First-principles data

[r2SCAN+rVV10] Ga2PbI6 (R3): E_f = -0.6 eV atom⁻¹
[DFT (r2SCAN)] Ga5AlN2As4 (P3m1): E_f = -0.2 eV atom⁻¹
[r2SCAN+rVV10] SnTa4As5 (C2/m): E_f = -0.5 eV atom⁻¹
[DFT (PBEsol)] Co6PtNi5 (Immm): E_f = 0.0 eV atom⁻¹